At the PBEsol level, a neutral antimony-on-gallium antisite defect (SbGa) in GaNb<sub>5</sub>Sb<sub>2</sub> (C2/c) (supercell of 32 atoms) shows a density of states within about 0.4 eV of the Fermi level of 0.587 states/eV per atom.

According to r2SCAN, Ta substituting for Nb in Nb3Ru (Pm-3n) (1 in 24) has a density of states within about 0.4 eV of the Fermi level of 0.694 states/eV per atom.

According to r2SCAN, Ga<sub>4</sub>In<sub>2</sub>AsN<sub>3</sub>Sb<sub>2</sub> (P1) has a density of states within about 0.4 eV of the Fermi level of 0.087 states/eV per atom and an energy of mixing from InGa2As2Sb and InGa2N2Sb in the Cm structure of 19.08 meV/atom.

At the PBEsol level, Cu<sub>2</sub>CoSc<sub>3</sub> (P4/mmm) shows a density of states within about 0.4 eV of the Fermi level of 0.758 states/eV per atom, a spin polarisation near the Fermi level of -0.34 % and a largest spin moment on one atom of 0.479 μB.

At the rev-vdW-DF2 level, a neutral iridium-site vacancy (VIr) (site 4 of 5) in IrRu (Cm) (supercell of 30 atoms) shows a density of states within about 0.4 eV of the Fermi level of 0.960 states/eV per atom.

According to PBEsol, Au<sub>5</sub>Ta (Amm2) has a density of states within about 0.4 eV of the Fermi level of 0.395 states/eV per atom.

According to HSE06, a neutral zinc interstitial (Zn<sub>i</sub>) in Zn<sub>2</sub>Au<sub>10</sub>Sr (P-1) (supercell of 26 atoms) has a density of states within about 0.4 eV of the Fermi level of 0.243 states/eV per atom.

At the PBEsol level, Sc substituting for Zr in Zr2TiAl (Fm-3m) (1 in 16) shows a density of states within about 0.4 eV of the Fermi level of 1.240 states/eV per atom, a spin polarisation near the Fermi level of 6.25 %, a net spin moment of the cell of 11.98 μB and a largest spin moment on one atom of 1.140 μB.

At the LDA level, ZrSc<sub>4</sub>Cd (P4/mmm) shows a density of states within about 0.4 eV of the Fermi level of 1.464 states/eV per atom.

At the AM05 level, Sn<sub>4</sub>Si<sub>3</sub>Ge<sub>5</sub> (Cm) shows a density of states within about 0.4 eV of the Fermi level of 0.118 states/eV per atom.

At the HSE06 level, Ta9Pd25Si2 (Cm) (close pair) shows a density of states within about 0.4 eV of the Fermi level of 0.356 states/eV per atom.

At the r²SCAN+rVV10 level, a copper atom occupying a ruthenium lattice site (CuRu) (site 1 of 4) in Ir<sub>3</sub>Ru<sub>7</sub> (P-6m2) (with 14.3% copper) shows a density of states within about 0.4 eV of the Fermi level of 0.877 states/eV per atom.

At the r2SCAN level, Pd<sub>6</sub>Mg<sub>2</sub>B (Fm-3m) shows a density of states within about 0.4 eV of the Fermi level of 0.392 states/eV per atom.

At the vdW-DF3-opt2 level, Cu<sub>4</sub>Pd<sub>8</sub>Sc<sub>3</sub>Y (Immm) (under uniaxial strain of +1.5% in the [001] direction) shows a density of states within about 0.4 eV of the Fermi level of 0.320 states/eV per atom.

At the HSE06 level, a neutral nickel-on-copper antisite defect (NiCu) in Al<sub>3</sub>CuNi<sub>4</sub> (P4/mmm) (supercell of 32 atoms) shows a density of states within about 0.4 eV of the Fermi level of 0.337 states/eV per atom.

According to optB88-vdW, Si substituting for Al in C15 ScAl2 (Fd-3m) (1 in 16) has a density of states within about 0.4 eV of the Fermi level of 0.511 states/eV per atom.